Simulation summary

Cs2NaNbOF5 (#107) was studied in r²SCAN, where its density of states effective mass for electrons equals 13 mₑ, its effective density of states in the conduction band at 300 K equals 1.2e+21 cm^-3, its energy distance to the next-lowest conduction band with the same spin orientation equals 0.00 eV, its DOS effective mass m*_DOS (holes) equals 31 mₑ and its Nv at 300 K equals 4.3e+21 cm^-3.

Tl3Mg2MnCl9 (#164) was studied in r2SCAN+U+rVV10, where its density of states effective mass for electrons equals 0.89 mₑ, its effective density of states in the conduction band at 300 K equals 2.1e+19 cm^-3, its energy distance to the next-lowest conduction band with the same spin orientation equals 0.31 eV, its mh equals 2.3 mₑ, its DOS effective mass m*_DOS (holes) equals 3.8 mₑ and its Nv at 300 K equals 1.9e+20 cm^-3.

Within r2SCAN+U, LiTiV2O6 (#1) is found to have a density of states effective mass for electrons of 5.5 mₑ, an effective density of states in the conduction band at 300 K of 3.2e+20 cm^-3, an energy distance to the next-lowest conduction band with the same spin orientation of 0.08 eV, a ΔE from CBM to opposite-spin CBM of 0.69 eV, a mh of 6.0 mₑ and a DOS effective mass m*_DOS (holes) of 7.1 mₑ.

ordered PuBr0.5Cl2.5 (#6) was studied in r2SCAN+rVV10, where its density of states effective mass for electrons equals 21 mₑ, its effective density of states in the conduction band at 300 K equals 2.5e+21 cm^-3, its energy distance to the next-lowest conduction band with the same spin orientation equals 0.01 eV, its DOS effective mass m*_DOS (holes) equals 23 mₑ, its Nv at 300 K equals 2.7e+21 cm^-3 and its VB1–VB2 splitting in the spin channel of the VBM equals 0.00 eV.

BiCrO3 (#160) was studied in r2SCAN+U, where its density of states effective mass for electrons equals 0.81 mₑ, its effective density of states in the conduction band at 300 K equals 1.8e+19 cm^-3, its energy distance to the next-lowest conduction band with the same spin orientation equals 0.59 eV, its mh equals 3.0 mₑ, its DOS effective mass m*_DOS (holes) equals 9.5 mₑ and its Nv at 300 K equals 7.4e+20 cm^-3.

Cs2NaGaP2 (#72) was studied in r2SCAN+rVV10, where its density of states effective mass for electrons equals 0.77 mₑ, its effective density of states in the conduction band at 300 K equals 1.7e+19 cm^-3, its energy separation between the two lowest conduction bands equals 0.36 eV, its mh equals 1.5 mₑ, its DOS effective mass m*_DOS (holes) equals 5.1 mₑ and its Nv at 300 K equals 2.9e+20 cm^-3.

Within r2SCAN+rVV10, Rb2Se3 (#36) is found to have a density of states effective mass for electrons of 0.83 mₑ, an effective density of states in the conduction band at 300 K of 1.9e+19 cm^-3, an energy separation between the two lowest conduction bands of 1.06 eV, a mh of 2.4 mₑ, a DOS effective mass m*_DOS (holes) of 4.1 mₑ and a Nv at 300 K of 2.1e+20 cm^-3.

Sr3PbSe4 (#47) was studied in r2SCAN+rVV10, where its density of states effective mass for electrons equals 1.1 mₑ, its effective density of states in the conduction band at 300 K equals 2.7e+19 cm^-3, its energy separation between the two lowest conduction bands equals 0.63 eV, its mh equals 0.49 mₑ, its DOS effective mass m*_DOS (holes) equals 0.68 mₑ and its Nv at 300 K equals 1.4e+19 cm^-3.

Within r2SCAN+rVV10, C13H15ClO (P-1) is found to have a density of states effective mass for electrons of 5.8 mₑ, an effective density of states in the conduction band at 300 K of 3.5e+20 cm^-3, an energy separation between the two lowest conduction bands of 0.09 eV, a mh of 12 mₑ, a DOS effective mass m*_DOS (holes) of 9.4 mₑ and a Nv at 300 K of 7.2e+20 cm^-3.

Within r²SCAN, CsBrF2 (#166) is found to have a density of states effective mass for electrons of 1.4 mₑ, an effective density of states in the conduction band at 300 K of 4.1e+19 cm^-3, an energy separation between the two lowest conduction bands of 2.63 eV, a mh of 7.7 mₑ, a DOS effective mass m*_DOS (holes) of 10 mₑ and a Nv at 300 K of 8.4e+20 cm^-3.

Li3Pm2DySe6 (#12) was studied in r²SCAN, where its density of states effective mass for electrons equals 1.1 mₑ, its effective density of states in the conduction band at 300 K equals 3e+19 cm^-3, its energy separation between the two lowest conduction bands equals 0.53 eV, its mh equals 0.75 mₑ, its DOS effective mass m*_DOS (holes) equals 1.7 mₑ and its Nv at 300 K equals 5.8e+19 cm^-3.

CsTmS2 (#194) was studied in r2SCAN+rVV10, where its density of states effective mass for electrons equals 1.1 mₑ, its effective density of states in the conduction band at 300 K equals 2.9e+19 cm^-3, its energy separation between the two lowest conduction bands equals 0.42 eV, its mh equals 1.2 mₑ, its DOS effective mass m*_DOS (holes) equals 3.6 mₑ and its Nv at 300 K equals 1.7e+20 cm^-3.

Within r²SCAN, CaMg3O4 (#65) is found to have a density of states effective mass for electrons of 0.37 mₑ, an effective density of states in the conduction band at 300 K of 5.6e+18 cm^-3, an energy separation between the two lowest conduction bands of 1.08 eV, a mh of 1.7 mₑ, a DOS effective mass m*_DOS (holes) of 2.1 mₑ and a Nv at 300 K of 7.5e+19 cm^-3.

MnInTaO6 (#102) was studied in r2SCAN+U, where its density of states effective mass for electrons equals 1.7 mₑ, its effective density of states in the conduction band at 300 K equals 5.6e+19 cm^-3, its energy distance to the next-lowest conduction band with the same spin orientation equals 0.03 eV, its mh equals 1.9 mₑ, its DOS effective mass m*_DOS (holes) equals 1.8 mₑ and its Nv at 300 K equals 6.2e+19 cm^-3.

Within r2SCAN+rVV10, C14H28CdN2O12S2 (#2) is found to have a density of states effective mass for electrons of 2.0 mₑ, an effective density of states in the conduction band at 300 K of 6.9e+19 cm^-3, an energy separation between the two lowest conduction bands of 0.16 eV, a mh of 4.1 mₑ, a DOS effective mass m*_DOS (holes) of 6.9 mₑ and a Nv at 300 K of 4.5e+20 cm^-3.

C16H12Ca3N2O16 (#2) was studied in r2SCAN+rVV10, where its density of states effective mass for electrons equals 6.0 mₑ, its effective density of states in the conduction band at 300 K equals 3.7e+20 cm^-3, its energy separation between the two lowest conduction bands equals 0.26 eV, its mh equals 7.7 mₑ, its DOS effective mass m*_DOS (holes) equals 6.1 mₑ and its Nv at 300 K equals 3.8e+20 cm^-3.

Within r²SCAN, Rb4KReO6 (#12) is found to have a density of states effective mass for electrons of 1.6 mₑ, an effective density of states in the conduction band at 300 K of 5.2e+19 cm^-3, an energy separation between the two lowest conduction bands of 0.17 eV, a mh of 9.3 mₑ, a DOS effective mass m*_DOS (holes) of 17 mₑ and a Nv at 300 K of 1.7e+21 cm^-3.

Within r²SCAN, AuAlS2 (#13) is found to have a density of states effective mass for electrons of 0.38 mₑ, an effective density of states in the conduction band at 300 K of 5.8e+18 cm^-3, an energy separation between the two lowest conduction bands of 0.45 eV, a mh of 0.40 mₑ, a DOS effective mass m*_DOS (holes) of 0.50 mₑ and a Nv at 300 K of 9e+18 cm^-3.

C12H6N2S4 (#14) was studied in r2SCAN+rVV10, where its density of states effective mass for electrons equals 8.6 mₑ, its effective density of states in the conduction band at 300 K equals 6.3e+20 cm^-3, its energy separation between the two lowest conduction bands equals 0.00 eV, its mh equals 2.0 mₑ, its DOS effective mass m*_DOS (holes) equals 3.2 mₑ and its Nv at 300 K equals 1.4e+20 cm^-3.

Within r²SCAN, Am4Zr3TiO14 (#166) is found to have a density of states effective mass for electrons of 5.1 mₑ, an effective density of states in the conduction band at 300 K of 2.9e+20 cm^-3, an energy distance to the next-lowest conduction band with the same spin orientation of 0.02 eV, a ΔE from CBM to opposite-spin CBM of 1.05 eV, a mh of 5.4 mₑ and a DOS effective mass m*_DOS (holes) of 7.6 mₑ.

Ba4Nb2O9 (#176) was studied in r²SCAN, where its density of states effective mass for electrons equals 2.6 mₑ, its effective density of states in the conduction band at 300 K equals 1.1e+20 cm^-3, its energy separation between the two lowest conduction bands equals 0.03 eV, its mh equals 6.6 mₑ, its DOS effective mass m*_DOS (holes) equals 14 mₑ and its Nv at 300 K equals 1.3e+21 cm^-3.

Within r2SCAN+U, V(PO4)F (#2) is found to have a density of states effective mass for electrons of 4.0 mₑ, an effective density of states in the conduction band at 300 K of 2e+20 cm^-3, an energy distance to the next-lowest conduction band with the same spin orientation of 0.15 eV, a ΔE from CBM to opposite-spin CBM of 0.88 eV, a mh of 8.0 mₑ and a DOS effective mass m*_DOS (holes) of 8.3 mₑ.

Cs2AgICl6 (#139) was studied in r2SCAN+rVV10, where its density of states effective mass for electrons equals 0.70 mₑ, its effective density of states in the conduction band at 300 K equals 1.5e+19 cm^-3, its energy separation between the two lowest conduction bands equals 1.81 eV, its mh equals 0.43 mₑ, its DOS effective mass m*_DOS (holes) equals 2.8 mₑ and its Nv at 300 K equals 1.2e+20 cm^-3.

Ba3Tm2O5Cl2 (I4/mmm) was studied in r²SCAN, where its density of states effective mass for electrons equals 0.58 mₑ, its effective density of states in the conduction band at 300 K equals 1.1e+19 cm^-3 and its energy separation between the two lowest conduction bands equals 0.38 eV.

Rb2Mg2O3 (#14) was studied in r²SCAN, where its density of states effective mass for electrons equals 0.36 mₑ, its effective density of states in the conduction band at 300 K equals 5.5e+18 cm^-3, its energy separation between the two lowest conduction bands equals 2.41 eV, its mh equals 9.9 mₑ, its DOS effective mass m*_DOS (holes) equals 19 mₑ and its Nv at 300 K equals 2.1e+21 cm^-3.

Within r2SCAN+rVV10, Cu2SiTe3 (#9) is found to have a density of states effective mass for electrons of 0.55 mₑ, an effective density of states in the conduction band at 300 K of 1e+19 cm^-3, an energy separation between the two lowest conduction bands of 0.18 eV, a mh of 0.29 mₑ, a DOS effective mass m*_DOS (holes) of 0.74 mₑ and a Nv at 300 K of 1.6e+19 cm^-3.

Within r2SCAN+U, LiIn2CrCl6 (Fm-3m) is found to have a density of states effective mass for electrons of 2.3 mₑ, an effective density of states in the conduction band at 300 K of 8.6e+19 cm^-3, an energy distance to the next-lowest conduction band with the same spin orientation of 0.19 eV, a mh of 1.2 mₑ, a DOS effective mass m*_DOS (holes) of 3.6 mₑ and a Nv at 300 K of 1.7e+20 cm^-3.

C14H18N4O12Zn (#2) was studied in r2SCAN+rVV10, where its density of states effective mass for electrons equals 2.7 mₑ, its effective density of states in the conduction band at 300 K equals 1.1e+20 cm^-3, its energy separation between the two lowest conduction bands equals 0.30 eV, its mh equals 8.7 mₑ, its DOS effective mass m*_DOS (holes) equals 11 mₑ and its Nv at 300 K equals 9.2e+20 cm^-3.

Li2AgThCl8 (#2) was studied in r2SCAN+rVV10, where its density of states effective mass for electrons equals 11 mₑ, its effective density of states in the conduction band at 300 K equals 9.2e+20 cm^-3, its energy distance to the next-lowest conduction band with the same spin orientation equals 3.49 eV, its mh equals 5.0 mₑ, its DOS effective mass m*_DOS (holes) equals 8.3 mₑ and its Nv at 300 K equals 6e+20 cm^-3.

Rb3DyV2O8 (#164) was studied in r²SCAN, where its density of states effective mass for electrons equals 2.5 mₑ, its effective density of states in the conduction band at 300 K equals 1e+20 cm^-3, its energy separation between the two lowest conduction bands equals 0.00 eV, its mh equals 3.8 mₑ, its DOS effective mass m*_DOS (holes) equals 11 mₑ and its Nv at 300 K equals 9.6e+20 cm^-3.

Within r2SCAN+U+rVV10, Fe2AuBr8 (#12) is found to have a density of states effective mass for electrons of 4.6 mₑ, an effective density of states in the conduction band at 300 K of 2.5e+20 cm^-3, an energy distance to the next-lowest conduction band with the same spin orientation of 0.89 eV, a mh of 6.3 mₑ, a DOS effective mass m*_DOS (holes) of 7.2 mₑ and a Nv at 300 K of 4.8e+20 cm^-3.

Sc2InPuO8 (#65) was studied in r²SCAN, where its density of states effective mass for electrons equals 10 mₑ, its effective density of states in the conduction band at 300 K equals 8.4e+20 cm^-3, its energy distance to the next-lowest conduction band with the same spin orientation equals 0.05 eV, its mh equals 2.6 mₑ, its DOS effective mass m*_DOS (holes) equals 3.5 mₑ and its Nv at 300 K equals 1.6e+20 cm^-3.